Simulation summary

## YTiF7 (P21/c, no. 14)
r2SCAN results
distance to the next valence band: 0.00 eV